Computed values

formula & symmetry & case & functional & remark & result \\
\hline
antiperovskite Ti3InC & Pm-3m & - & DFT (PBE) & - & calculated bandgap 0.00 eV \\
L12 PtCu$_{3}$ & - & ε$_{biax}$ = +0.75% in the (111) plane & DFT (PBEsol) & - & lowest zone-center optical phonon frequency (negative if imaginary) 138.1 1/cm \\
ScAl3O6 & R3 & - & HSE06 hybrid DFT & - & calculated lowest direct bandgap 7.27 eV; volumetric mass density 4.01 g/cc; decomposition energy ΔE$_{d}$ (compound minus competing phases) 56 meV/atom \\
NaGeAs & P63mc & - & r2SCAN+rVV10 & - & conduction-band effective mass 0.26 mₑ \\
intermetallic Hf$_{3}$Ir & Pm$\bar{3}$n, no. 223 & - & DFT (PBE) & - & calculated bandgap 0.00 eV \\
In2PAs & R-3m & - & vdW-DF & - & electronic density of states near the Fermi level (within about 0.2 eV) 0.636 states/eV per atom; average v$_{F}$ 6.197 10⁵ m/s \\
lithium manganese osmium oxide (Li$_{2}$MnOsO$_{6}$) & R3, no. 146 & - & r2SCAN meta-GGA & - & average volume per atom 9.2 Å^3/atom \\
iron germanide (Fe$_{2}$Ge) & Pbcm, no. 57 & - & r2SCAN meta-GGA & - & magnetic moment per atom 1.66 μ_B/atom \\
thallium tungsten rhenium telluride (TlW$_{2}$ReTe$_{3}$) & P2$_{1}$/m, no. 11 & nonmagnetic calculation & r2SCAN meta-GGA & - & volumetric mass density 10.14 g/cc; crystal binding energy relative to isolated atoms 4.72 eV per atom; total DOS at the Fermi energy 0.515 per eV per atom \\
Cs2CuF6 & I4/mmm & - & r2SCAN meta-GGA & - & volumetric mass density 4.14 g/cc; crystal binding energy relative to isolated atoms 3.39 eV per atom \\
MoSiC$_{2}$ & P$\bar{4}$m2, no. 115 & - & MACE-MPA-0 (machine-learned potential) & - & bulk modulus K 154 GPa \\
pyrite-type NiP$_{2}$ & - & - & DFT (PBEsol) & - & lowest zone-center optical phonon frequency (negative if imaginary) 159.6 1/cm; directionally averaged linear coefficient of thermal expansion (CTE) at room temperature 6.926 ppm/°C; thermodynamic Grüneisen parameter γ$_{th}$ at room temperature 1.312 \\
W3Mo & P42/mmc & - & DFT (PBEsol) & - & resistivity ρ at 300 K 15.1 μΩ cm \\
beryllium mercury sulfide (BeHgS$_{2}$) & P$\bar{4}$m2, no. 115 & - & r2SCAN meta-GGA & doubtful: it includes the strain energy of another functional's geometry & ΔH$_{f}$ -0.62 eV per atom \\
Ga$_{2}$AsN & P$\bar{4}$m2, no. 115 & - & PET-OMAD-S (machine-learned potential) & - & G$_{VRH}$ 61.75 GPa; Young's modulus E in the Hill approximation 154.6 GPa; maximum zone-centre vibrational frequency of the computational cell 470.5 1/cm; mixing energy relative to GaAs and GaN in the F$\bar{4}$3m structure 294.1 meV/atom; Poisson's ratio from the Hill-averaged bulk and shear moduli 0.252; longitudinal wave speed c$_{L}$ in a polycrystal 5.679 km s⁻¹ \\
β-Li$_{3}$N & - & under uniaxial strain of -3% in the [1$\bar{1}$00] direction & DFT (PBEsol) & - & mean transverse normal strain 0.628 % \\